{"compound": "Sb3O5F3", "space_group": "P1", "method": "r2SCAN+D4", "magnetic moment [μB per formula unit]": 0.00}
{"compound": "triclinic CuNiF6", "space_group": "P-1", "method": "r2SCAN+U", "magnetic moment [μB per formula unit]": 1.00}
{"compound": "LaSi", "space_group": "Cmcm", "method": "r²SCAN", "magnetic moment [μB per formula unit]": 0.15}
{"compound": "monoclinic Tl3BiF6", "space_group": "P2_1/c", "method": "r²SCAN", "magnetic moment [μB per formula unit]": 0.00}
{"compound": "monoclinic FeBi2HfO6", "space_group": "P2_1/c", "method": "r2SCAN+rVV10", "remark": "other calculations of this phase find no net moment", "magnetic moment [μB per formula unit]": 4.0}
{"compound": "tetragonal ZrNbAl6", "space_group": "P4/mmm", "method": "r2SCAN+rVV10", "magnetic moment [μB per formula unit]": 0.00}
{"compound": "orthorhombic SrNi2O3", "space_group": "Cmmm", "method": "HSE", "remark": "doubtful", "magnetic moment [μB per formula unit]": 0.00}
{"compound": "rhombohedral Sc2Zn16Ge", "space_group": "R3m", "method": "r²SCAN", "magnetic moment [μB per formula unit]": 0.00}
{"compound": "tetragonal Gd2AsO2", "space_group": "I4/mmm", "method": "GGA-PBEsol", "remark": "another spin order may be lower", "magnetic moment [μB per formula unit]": 13.95}
{"compound": "NiAs-type baria", "space_group": "P6_3/mmc", "method": "r2SCAN+rVV10", "magnetic moment [μB per formula unit]": 0.00}
{"compound": "Zr2FePd3", "space_group": "R-3m", "method": "optB88-vdW", "remark": "another spin order may be lower", "magnetic moment [μB per formula unit]": 1.54}
{"compound": "rhombohedral Sb2FeGaO6", "space_group": "R3", "method": "GGA-PBE", "remark": "not the ground state", "magnetic moment [μB per formula unit]": 5.0}